Calculated properties

| Crystal | Space group | System | measured | Functional | Remark | Result |
|---|---|---|---|---|---|---|
| TaSe2S | Cmcm | - | - | r2SCAN+rVV10 | - | maximum ρλ over the transport axes 162 ×10⁻¹⁶ Ω m² |
| Zr5TiCo6 | C2/m, monoclinic | - | - | r2SCAN | - | cell volume per atom 16 Å3/atom |
| Zr3N | Cmme, orthorhombic | (100)-oriented surface, outermost layer Zr3N, subsurface Zr3N | - | r2SCAN | - | scalar surface stress ½ Tr f (positive if tensile) 2.5 N/m |
| ordered Ge0.25Si0.75O2 | Immm, orthorhombic | - | - | r2SCAN | - | cell volume per atom 8 Å3/atom |
| Hf2ZrNbN | P4/mmm, tetragonal | - | - | r2SCAN | - | V_zz(N) 0.50 ×10²¹ V/m²; EFG asymmetry (N) 0.00; magnitude of the N quadrupole coupling constant 0.246 MHz; highest nuclear quadrupole resonance frequency of nitrogen 0.184 MHz |
| Sc3RhO6 | Ia-3 | - | - | HSE06 | - | theoretical E_g (direct) 3.13 eV; theoretical E_g^SOC 3.07 eV |
| hexagonal WN(10-10) grown on cubic Ge(111), fit 3 | - | - | - | r2SCAN+rVV10 | - | shortest distance across the interface 1.99 Å; dipole potential step across the interface 0.152 eV |
| PaOBr3 | C2/m, monoclinic | - | - | HSE06 | - | theoretical E_g (direct) 3.13 eV; theoretical E_g^SOC 2.93 eV; theoretical direct band gap with SOC 2.94 eV |
| Na5Zr2F13 | C2/m, monoclinic | p-type transport | - | r2SCAN with spin–orbit coupling | The holes are so heavy that they may hop rather than move in bands, which the calculation assumes | thermopower at 900 K for a doping level of 1e+18 cm⁻³ 856 μV/K; thermopower at 900 K for a doping level of 1e+19 cm⁻³ 658 μV/K; thermopower at 900 K for a doping level of 1e+20 cm⁻³ 459 μV/K; thermopower at 900 K for a doping level of 1e+21 cm⁻³ 260 μV/K |
| PbTa2V2O11 | R-3m | - | - | r2SCAN | - | m_h* (ab plane) 1.6 m_0 |
| CsMoO3(IO3) | Pna21 | - | - | r2SCAN | - | centre of the most intense infrared absorption band 597 1/cm; highest infrared intensity among the vibrational modes 1909 km/mol; IR intensity summed over all modes 8023 km/mol; highest polar LO phonon frequency 969 1/cm |
| ZrSi2 on Si(110), with segregated Mo | - | - | - | r2SCAN | - | interface energy per unit area 1.05 J/m^2 |
| BaScSe3 | C2/m, monoclinic | - | - | r2SCAN+rVV10 | - | magnitude of the Sc quadrupole coupling constant 14.9 MHz; highest nuclear quadrupole resonance frequency of scandium 3.11 MHz |
| Sc5ZrRu6 | Immm, orthorhombic | - | - | r2SCAN | - | G-modulus 65.3 GPa; modulus of elasticity in tension 172 GPa; Poisson's ratio 0.32; calculated density 7.77 g/cm^3; bulk modulus of elasticity 159 GPa; A^U 0.56 |
| Cs2RhCl4F2 | C2/m, monoclinic | - | - | r2SCAN+rVV10 | - | cell volume per atom 27 Å3/atom |
| skutterudite RhSb3 | - | - | a = 9.232 Å (skutterudite, 298 K) | revPBE+D3 | - | lattice parameter a 9.215 Å |
| MnRuSi | Pnma | - | - | r2SCAN | - | plasma frequency 2.50 eV; RMS Fermi velocity 2.77 ×10⁵ m/s; figure of merit ρ_0λ 23.8 ×10⁻¹⁶ Ω m²; lowest Drude plasma frequency 1.67 eV; maximum plasma frequency 2.93 eV; resistivity–mean free path product along the best axis 18.5 ×10⁻¹⁶ Ω m² |
| C32H22CuN8O4S4 | P1, triclinic | - | - | r2SCAN+rVV10 | - | average electron effective mass 4.50 m_0 |
| Ni(NO3)2·2H2O | P2_1/c, monoclinic | - | - | r2SCAN+U+rVV10 | - | ⟨q_Bader⟩(Ni) 1.42 e; ⟨q_Bader⟩(N) 0.91 e; ⟨q_Bader⟩(H) 0.63 e; ⟨q_Bader⟩(O) -0.72 e |
| SrCoRhAs2 | I-4m2, tetragonal | - | - | r2SCAN | - | fractional change in magnetic moment per fractional change in volume 0.91; bulk modulus of elasticity 71.9 GPa |
| AgCu | R-3m, rhombohedral | - | - | EAM (force field) | - | wavenumber of the lowest-lying optical phonon at the Brillouin zone centre (negative if imaginary) 90.24 1/cm |
| Y4ZrSb5 | I4/m, tetragonal | - | - | r2SCAN+rVV10 | - | V_zz(Y) 1.17 ×10²¹ V/m²; EFG asymmetry (Y) 0.35; V_zz(Zr) 3.58 ×10²¹ V/m²; EFG asymmetry (Zr) 0.00; magnitude of the Zr quadrupole coupling constant 15.2 MHz; highest nuclear quadrupole resonance frequency of zirconium 4.57 MHz |
| CsRbSnF6 | P312 | - | - | HSE06 | - | theoretical VBM–CBM gap 7.7 eV |
| Mg4Pt3Au | P4/mmm | - | - | r2SCAN | - | C_abs/V of a small sphere in water (400–700 nm) 18 μm²/μm³; C_abs/V of a small sphere in water (700–1350 nm) 3.5 μm²/μm³ |